Within DFT (r2SCAN), a (100) slab of cubic Fe4MnTi (F-43m) is found to have a surface energy γ of 2.37 J m⁻². orthorhombic K2TiSi3O9·H2O (P212121) was studied in r2SCAN shifted to the HSE06 gap, where its refractive index along the a axis at 589 nm equals 1.66, its refractive index along the b axis at 589 nm equals 1.68 and its refractive index n in the crystallographic c direction at λ = 589 nm equals 1.67. monoclinic NpAcRb2Se4 (P2/m) was studied in r2SCAN+rVV10, where its energy above the convex hull equals 9 meV atom⁻¹, its cohesion energy equals 4.59 eV/atom, its volumetric mass density equals 5.80 g/cm³ and its formation enthalpy with spin-orbit coupling equals -1.906 eV/atom. BaSe3 (P-421m) was studied in r2SCAN+rVV10 (remark: without LO-TO splitting), where its top zone-centre optical mode equals 253 1/cm. Within DFT (r2SCAN), tetragonal Mg3CaGeN4 (I41/a) is found to have a bulk modulus B0 of 116 GPa. Within DFT-PBEsol, cubic PbNi3 (Pm-3m) is found to have a lowest zone-center optical phonon frequency (negative if imaginary) of 113.0 1/cm. Within DFT (r2SCAN), orthorhombic PtCa3N (Pnma) is found to have a total DOS at the Fermi energy calculated with SOC of 0.61 per eV per atom and a cohesive energy including spin-orbit coupling of 4.10 eV/atom. rhombohedral ordered In0.25Al0.75Sb0.5As0.5 (R3m) was studied in DFT (r2SCAN), where its volumetric mass density equals 4.459 g/cm³, its mean NN distance equals 2.567 angstrom, its a-axis length equals 4.253 angstrom, its lattice constant c equals 42.02 angstrom and its mean distance between the antimony site and the 4 closest atoms equals 2.677 angstrom. Sc5Mg2 (I4/mmm) was studied in DFT (r2SCAN), where its bulk modulus B0 equals 51 GPa. Within r2SCAN+rVV10, PbS (P21/m) is found to have a mean Bader atomic volume of lead of 28.8 Å3 and a mean Bader atomic volume of sulfur of 29.4 Å3. tetragonal Nb2Ba3O7 (I4/mmm) was studied in DFT (r2SCAN), where its modulus of rigidity equals 70 GPa and its elastic modulus equals 179 GPa. Within DFT (r2SCAN), hexagonal ordered Sr0.5Ca0.5Ni2Si (P-6m2) is found to have an occupation n_3d per Ni atom of 9.0, a barycentre of the filled part of the Ni 3d band referenced to the Fermi energy of -1.99 eV, an occupation n_3p per Si atom of 3.5 and a barycentre of the filled part of the Si 3p band referenced to the Fermi energy of -3.52 eV. Within r2SCAN shifted to the HSE06 gap, monoclinic UCu2Tl2S4 (C2/m) is found to have a 589 nm refractive index for polarization 5° off the c-axis of 2.74, a 589 nm index of refraction with vibration direction approximately normal to (100) of 2.97 and a refractive index along the b axis at 589 nm of 3.00. tetragonal Ni2Zr2Mg (P4/mbm) was studied in DFT (r2SCAN), where its Zr 4d partial density of states at the Fermi level per eV per Zr atom equals 0.95 and its Ni 3d partial density of states at the Fermi level per eV per Ni atom equals 0.30. rhombohedral WY6O12 (R-3) (absolute temperature 600 K) was studied in DFT (r2SCAN), where its third-order force as a percentage of the second-order force for classical thermal displacements equals 22, its percentage contribution of four-phonon processes to the scattering of heat-carrying phonons equals 15 and its percent of lattice heat conduction due to interband phonon tunneling equals 30. Within LAK, rhombohedral GaIn3Sc3N7 (R3m) (remark: doubtful: it includes the strain energy of another functional's geometry) is found to have an enthalpy of formation of -0.87 eV/atom. tetragonal YbFr2F4 (I4/mmm) was studied in DFT (r2SCAN), where its abs. cross section per particle volume (small sphere in water, 400–700 nm) equals 3.2 μm²/μm³ and its abs. cross section per particle volume (small sphere in water, 700–1350 nm) equals 2.6 μm²/μm³. Within PET-OMat-S (machine-learned potential), tetragonal Bi3Mg4K (P4/mmm) is found to have a bulk modulus B0 of 20 GPa. Within r2SCAN, without spin-orbit coupling, over all directions, Sr4Ti3O10 (I4/mmm) is found to have an effective mass of electrons of 0.68 mₑ. Within DFT (r2SCAN), Si0.42Sr0.34Al0.24O1.54 glass (remark: a learned potential made the glass) is found to have a formation energy E_f of -3.131 eV/atom. breathing pyrochlore Cr4GaCuS8 was studied in r2SCAN and HSE06, where its static k value equals 10.3. Within DFT (r2SCAN), monoclinic CdCuRbO2 (P2/c) is found to have a hole mass 2° off the c-axis of 1.6 mₑ, a hole effective mass along the b axis of 2.3 mₑ and an effective mass of holes at 2° to the bc-plane normal of 6.1 mₑ. tetragonal Ti5Si2Te (I4/mcm) was studied in DFT (r2SCAN), where its Ti 3d partial density of states at the Fermi level per eV per Ti atom equals 0.95, its Si 3p partial density of states at the Fermi level per eV per Si atom equals 0.086, its Te 5s partial density of states at the Fermi level per eV per Te atom equals 0.007 and its Te 5p partial density of states at the Fermi level per eV per Te atom equals 0.039. trigonal CoGeRuO6 (P-31c) was studied in r2SCAN+U, where its second-order elastic constant C11 equals 335 GPa, its second-order elastic constant C12 equals 150 GPa, its second-order elastic constant C13 equals 88.3 GPa, its second-order elastic constant C33 equals 190 GPa, its second-order elastic constant C44 equals 70.9 GPa and its second-order elastic constant C15 equals -7.5 GPa. Within hybrid DFT (HSE06), P on Te's site next to a vacancy of Zn in ZnTe (F-43m) (remark: the host may rearrange around P_Te–v_Zn(+1); P_Te–v_Zn can rearrange into a lower defect; shallow levels aren't counted) is found to have a q_max (most positive stable charge) of 1 e. Within DFT (r2SCAN), triclinic CoY3C4 (P-1) is found to have an optical reflectivity R at 450 nm of 42 %, an optical reflectivity R at 550 nm of 46 %, an optical reflectivity R at 633 nm of 48 % and an optical reflectivity R at 650 nm of 50 %. Within HSE06 + spin-orbit coupling, electron transport in monoclinic Pb2SeO4F2 (C2/c) is found to have a Seebeck coefficient S at T = 900 K and doping concentration 1e+18 cm⁻³ of -762 μV/K, a Seebeck coefficient S at T = 900 K and doping concentration 1e+19 cm⁻³ of -564 μV/K, a Seebeck coefficient S at T = 900 K and doping concentration 1e+20 cm⁻³ of -366 μV/K and a Seebeck coefficient S at T = 900 K and doping concentration 1e+21 cm⁻³ of -171 μV/K. Within hybrid DFT (HSE06), the Be_{Ga}–C_{O} complex in beta-Ga2O3 (C2/m) (remark: Be_Ga–C_O(+5) has rearranged away from the named sites; Be_Ga–C_O(+5) may not be converged; C_O(+5) may not be converged) is found to have a binding energy of the complex (positive means attraction) for Fermi level at the host's own trapped hole's level of 4.67 eV. Sr2Y2Cu2O7 (Ima2) was studied in DFT (r2SCAN), where its net spin moment equals 0.00 μ_B/atom. Pt3Te4 (0001)/Ni3Ge (100), fit 2 was studied in r2SCAN+rVV10, where its work of separation equals 2.55 J m⁻², its shortest interatomic distance across the interface equals 2.35 angstrom and its work function of Pt3Te4 minus that of Ni3Ge equals -0.266 eV. orthorhombic GaTe (Cmc21) was studied in r2SCAN+D4, where its sliding energy barrier equals 1.08 meV Å⁻². Free holes in monoclinic In2BaAs2 (P2/m) was studied in r2SCAN + spin-orbit coupling (remark: The undoped crystal's own electrons and holes change the coefficient by 10 μV/K or more up to 10¹⁸ per cm³ at 600 K and up to 10¹⁹ at 900 K, and the second set's often at heavier doping and lower temperature too. Those values hang on the gap, and on giving electrons and holes the same relaxation time. r2SCAN usually makes a gap too narrow. HSE06 gives these bands a gap of 0.67 eV), where its Seebeck coefficient S at T = 900 K and doping concentration 1e+18 cm⁻³ equals 24 μV/K, its Seebeck coefficient S at T = 900 K and doping concentration 1e+19 cm⁻³ equals 335 μV/K, its Seebeck coefficient S at T = 900 K and doping concentration 1e+20 cm⁻³ equals 177 μV/K and its Seebeck coefficient S at T = 900 K and doping concentration 1e+21 cm⁻³ equals 65 μV/K.